DFT results

MAX-phase Ti2AlN | DFT-r2SCAN | imaginary dielectric function ε2 (interband only) at 0.5 eV 23 | imaginary dielectric function ε2 (interband only) at 0.75 eV 25 | imaginary dielectric function ε2 (interband only) at 1 eV 27 | imaginary dielectric function ε2 (interband only) at 1.25 eV 28 | imaginary dielectric function ε2 (interband only) at 1.5 eV 22 | imaginary dielectric function ε2 (interband only) at 2 eV 14
Ba1 Ga1 in R-3m, no. 166 | r²SCAN+rVV10 | imaginary dielectric function ε2 (interband only) at 3 eV 5.5 | imaginary dielectric function ε2 (interband only) at 5 eV 5.0
Au2 Cu3 La1 in P6/mmm, no. 191 | DFT-r2SCAN | imaginary dielectric function ε2 (interband only) at 3 eV 10 | imaginary dielectric function ε2 (interband only) at 5 eV 5.8
Sc10Ge3Sb3 in P-62m | DFT-r2SCAN | imaginary dielectric function ε2 (interband only) at 0.5 eV 42 | imaginary dielectric function ε2 (interband only) at 0.75 eV 26 | imaginary dielectric function ε2 (interband only) at 1 eV 17 | imaginary dielectric function ε2 (interband only) at 1.25 eV 14 | imaginary dielectric function ε2 (interband only) at 1.5 eV 19 | imaginary dielectric function ε2 (interband only) at 2 eV 16
Mg1 Mn4 Zr1 in F-43m, no. 216 | DFT-r2SCAN | imaginary dielectric function ε2 (interband only) at 0.5 eV 87 | imaginary dielectric function ε2 (interband only) at 0.75 eV 61 | imaginary dielectric function ε2 (interband only) at 1 eV 49 | imaginary dielectric function ε2 (interband only) at 1.25 eV 32 | imaginary dielectric function ε2 (interband only) at 1.5 eV 29 | imaginary dielectric function ε2 (interband only) at 2 eV 22
Ca2 Ga1 Zn2 in C2/c, no. 15 | DFT-r2SCAN | imaginary dielectric function ε2 (interband only) at 3 eV 6.4 | imaginary dielectric function ε2 (interband only) at 5 eV 4.6
Ag2 Au6 Si1 in P-62m, no. 189 | DFT-r2SCAN | imaginary dielectric function ε2 (interband only) at 0.5 eV 103 | imaginary dielectric function ε2 (interband only) at 0.75 eV 73 | imaginary dielectric function ε2 (interband only) at 1 eV 49 | imaginary dielectric function ε2 (interband only) at 1.25 eV 36 | imaginary dielectric function ε2 (interband only) at 1.5 eV 31 | imaginary dielectric function ε2 (interband only) at 2 eV 13
Cu4 Pd5 W1 in P4/mmm, no. 123 | DFT-r2SCAN | imaginary dielectric function ε2 (interband only) at 3 eV 14 | imaginary dielectric function ε2 (interband only) at 5 eV 6.3
Ag2 Ca1 in Imma, no. 74 | DFT-r2SCAN | imaginary dielectric function ε2 (interband only) at 0.5 eV 65 | imaginary dielectric function ε2 (interband only) at 0.75 eV 27 | imaginary dielectric function ε2 (interband only) at 1 eV 16 | imaginary dielectric function ε2 (interband only) at 1.25 eV 18 | imaginary dielectric function ε2 (interband only) at 1.5 eV 21 | imaginary dielectric function ε2 (interband only) at 2 eV 13
Ag1 Al4 Ga3 Sr2 in P-4m2, no. 115 | DFT-r2SCAN | imaginary dielectric function ε2 (interband only) at 0.5 eV 36 | imaginary dielectric function ε2 (interband only) at 0.75 eV 31 | imaginary dielectric function ε2 (interband only) at 1 eV 21 | imaginary dielectric function ε2 (interband only) at 1.25 eV 26 | imaginary dielectric function ε2 (interband only) at 1.5 eV 21 | imaginary dielectric function ε2 (interband only) at 2 eV 27
Au1 Ca2 Ge1 Si2 in Fmmm, no. 69 | DFT-r2SCAN | imaginary dielectric function ε2 (interband only) at 3 eV 13 | imaginary dielectric function ε2 (interband only) at 5 eV 6.5
Ca1 Si3 Zn4 in P4/mmm, no. 123 | DFT-r2SCAN | imaginary dielectric function ε2 (interband only) at 3 eV 27 | imaginary dielectric function ε2 (interband only) at 5 eV 6.8
Pt2 S6 Sb1 in C2/m, no. 12 | r²SCAN+rVV10 | imaginary dielectric function ε2 (interband only) at 3 eV 19 | imaginary dielectric function ε2 (interband only) at 5 eV 8.5
La7Ir5 in C2/m | DFT-r2SCAN | imaginary dielectric function ε2 (interband only) at 0.5 eV 54 | imaginary dielectric function ε2 (interband only) at 0.75 eV 36 | imaginary dielectric function ε2 (interband only) at 1 eV 26 | imaginary dielectric function ε2 (interband only) at 1.25 eV 20 | imaginary dielectric function ε2 (interband only) at 1.5 eV 14 | imaginary dielectric function ε2 (interband only) at 2 eV 20
Ga4 La1 Y3 in P4/mmm, no. 123 | DFT-r2SCAN | imaginary dielectric function ε2 (interband only) at 0.5 eV 4.3 | imaginary dielectric function ε2 (interband only) at 0.75 eV 14 | imaginary dielectric function ε2 (interband only) at 1 eV 31 | imaginary dielectric function ε2 (interband only) at 1.25 eV 44 | imaginary dielectric function ε2 (interband only) at 1.5 eV 39 | imaginary dielectric function ε2 (interband only) at 2 eV 30
B1 Sn3 Zr5 in P6_3/mcm, no. 193 | DFT-r2SCAN | imaginary dielectric function ε2 (interband only) at 3 eV 14 | imaginary dielectric function ε2 (interband only) at 5 eV 11
Ni2 Rh1 Zn1 in I4/mmm, no. 139 | DFT-r2SCAN | imaginary dielectric function ε2 (interband only) at 0.5 eV 60 | imaginary dielectric function ε2 (interband only) at 0.75 eV 53 | imaginary dielectric function ε2 (interband only) at 1 eV 44 | imaginary dielectric function ε2 (interband only) at 1.25 eV 38 | imaginary dielectric function ε2 (interband only) at 1.5 eV 38 | imaginary dielectric function ε2 (interband only) at 2 eV 30
Ag3 Ba1 Sr1 in Cmcm, no. 63 | DFT-r2SCAN | imaginary dielectric function ε2 (interband only) at 0.5 eV 43 | imaginary dielectric function ε2 (interband only) at 0.75 eV 28 | imaginary dielectric function ε2 (interband only) at 1 eV 22 | imaginary dielectric function ε2 (interband only) at 1.25 eV 25 | imaginary dielectric function ε2 (interband only) at 1.5 eV 19 | imaginary dielectric function ε2 (interband only) at 2 eV 10
Ag1 Ga4 Pd1 Sc2 in Amm2, no. 38 | DFT-r2SCAN | imaginary dielectric function ε2 (interband only) at 0.5 eV 41 | imaginary dielectric function ε2 (interband only) at 0.75 eV 38 | imaginary dielectric function ε2 (interband only) at 1 eV 37 | imaginary dielectric function ε2 (interband only) at 1.25 eV 30 | imaginary dielectric function ε2 (interband only) at 1.5 eV 29 | imaginary dielectric function ε2 (interband only) at 2 eV 22
B2 Ni3 Y1 in P6/mmm, no. 191 | DFT-r2SCAN | imaginary dielectric function ε2 (interband only) at 3 eV 9.2 | imaginary dielectric function ε2 (interband only) at 5 eV 8.5
Ti5Mn4Al in P4/mmm | DFT-r2SCAN | imaginary dielectric function ε2 (interband only) at 0.5 eV 39 | imaginary dielectric function ε2 (interband only) at 0.75 eV 36 | imaginary dielectric function ε2 (interband only) at 1 eV 37 | imaginary dielectric function ε2 (interband only) at 1.25 eV 27 | imaginary dielectric function ε2 (interband only) at 1.5 eV 25 | imaginary dielectric function ε2 (interband only) at 2 eV 25
Ce2Si7 in Cmmm | DFT-r2SCAN | imaginary dielectric function ε2 (interband only) at 3 eV 27 | imaginary dielectric function ε2 (interband only) at 5 eV 10
Nb6 Rh2 Ti1 in C2/m, no. 12 | DFT-r2SCAN | imaginary dielectric function ε2 (interband only) at 0.5 eV 140 | imaginary dielectric function ε2 (interband only) at 0.75 eV 100 | imaginary dielectric function ε2 (interband only) at 1 eV 68 | imaginary dielectric function ε2 (interband only) at 1.25 eV 56 | imaginary dielectric function ε2 (interband only) at 1.5 eV 47 | imaginary dielectric function ε2 (interband only) at 2 eV 31
Ce1 Cu2 In1 in Fm-3m, no. 225 | DFT-r2SCAN | imaginary dielectric function ε2 (interband only) at 3 eV 11 | imaginary dielectric function ε2 (interband only) at 5 eV 9.8